Calculated properties

AgMnInTe3 (space group P1, triclinic), V_Ag (q = 0) defect, 36-atom cell
functional: r²SCAN+rVV10
remark: doubtful
total spin moment ms of the cell: 0.118 Bohr magnetons
maximum site-projected spin moment: 4.485 Bohr magnetons

KMnSbI6 (space group P312, trigonal), Sb_I (q = 0) defect, 27-atom cell
functional: DFT (PBEsol)
total spin moment ms of the cell: 13 Bohr magnetons
maximum site-projected spin moment: 4.444 Bohr magnetons

alpha-SrSiO3 (space group C2/c, monoclinic), In_Sr defect (site 2 of 2), 1 in 6
functional: DFT (PBEsol)
total spin moment ms of the cell: 1 Bohr magnetons
maximum site-projected spin moment: 0.237 Bohr magnetons

GaAl6P2As5 (space group R3m, rhombohedral), V_As (q = 0) defect (site 3 of 5), 42-atom cell
functional: r2SCAN meta-GGA
total spin moment ms of the cell: 1 Bohr magnetons
maximum site-projected spin moment: 0.086 Bohr magnetons

O6 Pt1 Sr3 Zn1 (space group R-3c), B substituting for Zn, 1/4 substitution
functional: r²SCAN+rVV10
total spin moment ms of the cell: 1 Bohr magnetons
maximum site-projected spin moment: 0.255 Bohr magnetons

CuNO3 (space group R-3c, rhombohedral), Si_N defect, 1 in 8
functional: DFT (PBEsol)
total spin moment ms of the cell: 0.996 Bohr magnetons
maximum site-projected spin moment: 0.133 Bohr magnetons

corundum-type In2O3, Fe_In defect, 1 in 16
functional: r²SCAN+rVV10
total spin moment ms of the cell: 5 Bohr magnetons
maximum site-projected spin moment: 4.038 Bohr magnetons

ScAuO3 (space group Cmmm, orthorhombic), Au_i (q = 0) defect, 30-atom cell
functional: DFT-LDA
total spin moment ms of the cell: 1.074 Bohr magnetons
maximum site-projected spin moment: 0.241 Bohr magnetons